Task: estimate the r2SCAN+D3(BJ)-ATM result for a two-dimensional (2D) nanosheet of orthorhombic Br1 Cl3 N4 Ti4 (Fmm2, orthorhombic) (1 monolayer).
Answer: cleavage energy 0.19 J/m²

Q: What does vdW-DF-cx give for a sheet of SnSTe (P3m1) (1 layer)?
A: The cleavage energy is 0.42 J/m².

Task: estimate the LDA result for a two-dimensional (2D) nanosheet of rhombohedral Br1 Cl1 N2 Zr2 (R3m, rhombohedral) (1 monolayer).
Answer: cleavage energy 0.16 J/m²

Task: estimate the PBE+D3(BJ) result for a two-dimensional (2D) nanosheet of orthorhombic Mo1 Se4 W1 (Pmma, orthorhombic) (2L).
Answer: cleavage energy 0.59 J/m²

Q: What does r2SCAN+D3(BJ) give for a two-dimensional (2D) nanosheet of monoclinic Mo1 Re1 S4 (Pm, monoclinic) (1 monolayer)?
A: The cleavage energy is 0.47 J/m².

Task: estimate the LDA result for a sheet of WSSe (R3m) (2 layers).
Answer: cleavage energy 0.24 J/m²

Task: estimate the r2SCAN+D3(BJ) result for a two-dimensional (2D) nanosheet of monoclinic Br4 Nb2 S3 Se1 (Cm, monoclinic) (3L).
Answer: cleavage energy 0.27 J/m²

Task: estimate the PET-MAD-S 1.6+D3(BJ) (machine-learned potential) result for a two-dimensional (2D) nanosheet of monoclinic Bi1 Sb5 Te9 (Cm, monoclinic) (1 monolayer).
Answer: cleavage energy 0.35 J/m²

Task: estimate the r2SCAN+D3(BJ) result for a two-dimensional (2D) nanosheet of rhombohedral Ga1 Te1 (R3m, rhombohedral) (3L) (remark: doubtful: it includes the strain energy of another functional's geometry).
Answer: cleavage energy 0.24 J/m²

Q: What does PBE+D3(BJ) give for a two-dimensional (2D) nanosheet of monoclinic Mo2 S3 Se1 (C2/m, monoclinic) (2L)?
A: The cleavage energy is 0.56 J/m².

Task: estimate the PBE+D3(BJ) result for a two-dimensional (2D) nanosheet of rhombohedral Sb1 Sc1 Se1 Te2 (R3m, rhombohedral) (2L).
Answer: cleavage energy 0.75 J/m²

Q: What does rev-vdW-DF2 give for a two-dimensional (2D) nanosheet of rhombohedral Sb2 Sn1 Te4 (R-3m, rhombohedral) (2L)?
A: The cleavage energy is 0.36 J/m².